Computed values

r2SCAN+U gives Sr7AgCu24O32 (space group Cmmm) a shear modulus of 40 GPa and a Young's modulus of 106 GPa.
r2SCAN+rVV10 predicts that SnGe2Te3 (space group P3m1, trigonal) has a shear modulus of 16 GPa and a Young's modulus of 41 GPa.